{"compound": "AuNiBi₂", "space_group": "#164", "method": "PBE", "unit cell volume (Z = 1) [Å³]": 92.56}
{"compound": "Pd₆Sn₅Sb", "space_group": "#31", "method": "r2SCAN", "unit cell volume [Å³]": 472.6, "number of atoms in the cell": 24}
{"compound": "Mg4BiSbN6", "space_group": "Cm", "method": "r2SCAN", "unit cell volume (Z = 2) [Å³]": 334.9, "volume per atom [Å³]": 13.95}
{"compound": "Nb₂VSn", "space_group": "#40", "method": "r2SCAN", "unit cell volume [Å³]": 280.8, "number of atoms in the cell": 16, "volume per atom [Å³]": 17.55}
{"compound": "Hg2Mn3O8", "space_group": "C2/m", "method": "r²SCAN+U", "unit cell volume (26 atoms) [Å³]": 304.7}
{"compound": "Zr₂W₃Mn", "space_group": "#194", "method": "r2SCAN", "unit cell volume [Å³]": 213.6, "number of formula units Z": 2}
{"compound": "CrSiPO", "space_group": "#129", "method": "r2SCAN", "unit cell volume [Å³]": 130.3, "number of formula units Z": 2}
{"compound": "Cu₂Sn", "space_group": "#129", "method": "r2SCAN", "unit cell volume [Å³]": 94.07, "number of atoms in the cell": 6}
{"compound": "AuSb₃O₆", "space_group": "#10", "method": "PET-OMAD-S (machine-learned potential)", "unit cell volume [Å³]": 149.3, "number of atoms in the cell": 10, "volume per atom [Å³]": 14.93}
{"compound": "RhBe₄Ga", "space_group": "#216", "method": "PBE", "unit cell volume [Å³]": 231.6, "number of atoms in the cell": 24}
{"compound": "CaBiTe3", "space_group": "C2/m", "method": "r2SCAN", "unit cell volume [Å³]": 825.5, "number of atoms in the cell": 20}
{"compound": "PbNi2O3", "space_group": "Cmmm", "method": "MACE-MPA-0 (machine-learned potential)", "remark": "doubtful: it relaxed to a cell whose proportions differ from the given one's by over 8%", "unit cell volume [Å³]": 176.1, "number of formula units Z": 2, "volume per atom [Å³]": 14.68}
{"compound": "Pb2SbAuTe5", "space_group": "P3m1", "method": "rev-vdW-DF2", "unit cell volume [Å³]": 279.1, "number of formula units Z": 1}
{"compound": "WGeNi", "space_group": "#107", "method": "PBE", "unit cell volume (Z = 2) [Å³]": 84.33, "volume per atom [Å³]": 14.06}
{"compound": "Hf4CrC2N3", "space_group": "I4mm", "method": "r2SCAN", "remark": "not the ground state", "unit cell volume [Å³]": 230.5, "number of atoms in the cell": 20}
{"compound": "Pb2ScNbO6", "space_group": "P4/mmm", "method": "PBEsol+U", "unit cell volume (Z = 1) [Å³]": 132.9, "volume per atom [Å³]": 13.29}
{"compound": "delafossite CuAlO2", "space_group": "R-3m", "method": "HSEsol", "unit cell volume (hexagonal axes) [Å³]": 116.8, "number of formula units Z": 3}
{"compound": "Pd₈Ag", "space_group": "#139", "method": "SevenNet-l3i5 (machine-learned potential)", "unit cell volume [Å³]": 283.5, "number of formula units Z": 2}
{"compound": "WTiZrSnS8", "space_group": "P-1", "method": "SG4", "unit cell volume [Å³]": 251.8, "number of formula units Z": 1}
{"compound": "KBa3S3Cl", "space_group": "R3m", "method": "vdW-DF-cx", "unit cell volume (hexagonal axes, 24 atoms) [Å³]": 779.5}
{"compound": "Pb₄TeSe₃", "space_group": "#221", "method": "GFN1-xTB (tight binding)", "unit cell volume [Å³]": 217.5, "number of formula units Z": 1, "volume per atom [Å³]": 27.19}
{"compound": "Sc₃ZrN", "space_group": "#194", "method": "r2SCAN", "unit cell volume (20 atoms) [Å³]": 381.2}
{"compound": "Ag₂BiGeSe₄", "space_group": "#31", "method": "r²SCAN+rVV10", "unit cell volume (16 atoms) [Å³]": 406.9, "volume per atom [Å³]": 25.43}
{"compound": "ordered Al₀.₅In₀.₅Se", "space_group": "#160", "method": "r2SCAN", "unit cell volume (hexagonal axes) [Å³]": 280.1, "number of atoms in the cell": 12, "volume per atom [Å³]": 23.34}
{"compound": "CuAu-I ordered InGaAs2", "space_group": "P-4m2", "method": "PBE", "unit cell volume (4 atoms) [Å³]": 106.5, "volume per atom [Å³]": 26.63}
{"compound": "Sr₂BiCl", "space_group": "#166", "method": "HSE06", "unit cell volume (hexagonal axes, 12 atoms) [Å³]": 434.2}
{"compound": "ordered Ga₀.₅Al₀.₅N", "space_group": "#156", "method": "PET-OMAD-S+D3(BJ) (machine-learned potential)", "unit cell volume [Å³]": 42.96, "number of atoms in the cell": 4}
{"compound": "InIrF₆", "space_group": "#12", "method": "r²SCAN+rVV10", "unit cell volume (16 atoms) [Å³]": 209.4}
{"compound": "C₃Si₅", "space_group": "#38", "method": "PET-OMAD-S (machine-learned potential)", "unit cell volume [Å³]": 197.5, "number of formula units Z": 2}
{"compound": "CuPtCl₄", "space_group": "#15", "method": "r²SCAN+rVV10", "unit cell volume (Z = 4) [Å³]": 555.4}
{"compound": "Ca₂La₄Ge₂ON", "space_group": "#139", "method": "PET-OMat-S (machine-learned potential)", "unit cell volume (Z = 2) [Å³]": 481.4, "volume per atom [Å³]": 24.07}
{"compound": "PtPdAlZn", "space_group": "#69", "method": "PBEsol", "unit cell volume [Å³]": 447.6, "number of formula units Z": 8}